At the G₀W₀@r2SCAN level, BaTe2O6 [Cmcm] (start: r²SCAN) shows a smallest direct energy gap from single-shot GW with r²SCAN orbitals and eigenvalues of 4.51 eV and a lowest direct bandgap relative to the fundamental bandgap (one-shot GW from r2SCAN) of 0.41 eV.
At the r2SCAN level, TaMo2B4 [Immm] shows a Fermi-level density of states g(E_F) in the presence of SOC of 0.33 per eV per atom.
At the r2SCAN level, ScPtP [Pnma] shows a bulk elastic modulus of 154 GPa.
According to r2SCAN, BiAsO3 [P21/c] has a crystal density of 7.05 g cm⁻³, a decomposition energy (negative if stable) of -53 meV atom⁻¹ and a cohesive energy E_c of 4.08 eV atom⁻¹.